First-principles data

Bi₂O₂S(001) surface [Pnnm], 5.7 Å film; hybrid DFT (HSE06); surface electron affinity: 4.45 eV
K₃Ta₂AsS₁₁(110) surface [Cc], terminated by S over KAsS, from the bulk band edges; hybrid DFT (HSE06); surface electron affinity: 3.19 eV